As2Te2Se (R-3m, No. 166) by G0W0@r2SCAN => calculated G0W0 band gap used for the scissor correction of the spectrum 0.71 eV, one-shot GW band gap 0.71 eV [measured: As2Te2Se (amorphous): optical gap 0.83 eV (298 K, glass; edge at 15% transmission, 0.178 cm thick (absorption about 8 cm-1), optical transmission)]